Computed values

Nb (111)/BaMg2Sb2 (0001) stack | r²SCAN+rVV10 | closest atomic contact across the interface: 2.87 Å | interfacial dipole: 0.668 eV
Pm-3m SrTl(110) on Pnma SrSnO3(001) | r²SCAN+rVV10 | closest atomic contact across the interface: 2.47 Å | interfacial dipole: -0.98 eV
MnPt (001)/cubic C (100) stack | r²SCAN+rVV10 | closest atomic contact across the interface: 1.95 Å
Fe3Al (100)/BiS2 (10-1) stack | r²SCAN+rVV10 | closest atomic contact across the interface: 2.21 Å
ZnAl2Se4 (100)/Cu2ZnSnS4 (100) stack, fit 2 | r²SCAN+rVV10 | closest atomic contact across the interface: 2.18 Å
TiN (100)/NbBO4 (110) stack | r²SCAN+rVV10 | closest atomic contact across the interface: 1.97 Å
CuAl2 (101)/AgGaSe2 (101) stack | r²SCAN+rVV10 | closest atomic contact across the interface: 2.39 Å | interfacial dipole: 0.20 eV
InP (100)/SnO (001) stack | r²SCAN+rVV10 | closest atomic contact across the interface: 2.40 Å
W2C (010)/KLuS2 (10-14) stack | r²SCAN+rVV10 | closest atomic contact across the interface: 2.29 Å | interfacial dipole: 1.37 eV
Cr3C2 (001)/Ba3P4 (010) stack | r²SCAN+rVV10 | closest atomic contact across the interface: 2.27 Å | interfacial dipole: 2.37 eV
Pm-3n V3Sb(100) on P42/nmc ZrO2(001) | r²SCAN+rVV10 | closest atomic contact across the interface: 1.91 Å | interfacial dipole: -0.86 eV
Fe (100)/BeO (11-20) stack | r²SCAN+rVV10 | closest atomic contact across the interface: 2.11 Å | interfacial dipole: 0.365 eV
P3221 SiO2(01-11) on Fd-3m ZnAl2S4(100) | r²SCAN+rVV10 | closest atomic contact across the interface: 1.70 Å
Im-3m W(110) on F-43m AlSb(110) | r²SCAN+rVV10 | closest atomic contact across the interface: 2.57 Å | interfacial dipole: 0.979 eV
P63/mmc Zr2InN(0001) on F-43m BN(110) | r²SCAN+rVV10 | closest atomic contact across the interface: 2.14 Å | interfacial dipole: -0.624 eV
Fm-3m Au(100) on Fddd Sc2S3(001) | r²SCAN+rVV10 | closest atomic contact across the interface: 2.51 Å | interfacial dipole: 0.757 eV
InAs (100)/InGaAs2 (001) [zincblende (100)] stack, fit 4 | r²SCAN+rVV10 | minimum atom–atom separation across the interface: 2.47 Å
SiO2 (100) (I-42d)/MnS (100) stack | r²SCAN+rVV10 | closest atomic contact across the interface: 1.90 Å
ZrIr3 (111)/HfS2 (0001) stack | r²SCAN+rVV10 | closest atomic contact across the interface: 2.30 Å | interfacial dipole: -0.37 eV
NbAs (001)/Co2FeAl (111) stack | r²SCAN+rVV10 | closest atomic contact across the interface: 2.38 Å
Fm-3m YH2(111) on P42/mnm FeF2(110) | r²SCAN+rVV10 | closest atomic contact across the interface: 2.17 Å | interfacial dipole: -1.19 eV
P4/mmm TiAl(110) on Pm-3m Ca3PN(110) | r²SCAN+rVV10 | closest atomic contact across the interface: 2.91 Å | interfacial dipole: 2.05 eV
Imma Zn2SnO4(001) [spinel (100)] on I-42d CdSnAs2(100) | r²SCAN+rVV10 | closest atomic contact across the interface: 1.86 Å
NiS (10-11)/La2Pd2O5 (110) stack | r²SCAN+rVV10 | closest atomic contact across the interface: 1.94 Å | interfacial dipole: 2.00 eV
NiSi (001)/CoF2 (110) stack | r²SCAN+rVV10 | closest atomic contact across the interface: 1.70 Å | interfacial dipole: -0.62 eV
TiO (001)/Al6Ge5 (11-20) stack | r²SCAN+rVV10 | closest atomic contact across the interface: 1.83 Å | interfacial dipole: -1.57 eV
C2/c PrNbO4(22-1) on Fd-3m Si(111) | r²SCAN+rVV10 | closest atomic contact across the interface: 1.70 Å
SiO2 (101) (P4_12_12)/SnNb2O6 (001) stack | r²SCAN+rVV10 | closest atomic contact across the interface: 1.63 Å
Zn (0001)/trigonal La2O3 (0001) stack, fit 2 | r²SCAN+rVV10 | closest atomic contact across the interface: 2.20 Å | interfacial dipole: 1.40 eV
TiW (100) [bcc (100)]/BAs (110) stack | r²SCAN+rVV10 | closest atomic contact across the interface: 2.11 Å | interfacial dipole: -1.18 eV
ScSb (100)/Sr2Ge (001) stack | r²SCAN+rVV10 | closest atomic contact across the interface: 2.85 Å | interfacial dipole: 1.75 eV
IrSi (010)/KH (110) stack | r²SCAN+rVV10 | closest atomic contact across the interface: 1.58 Å | interfacial dipole: 4.02 eV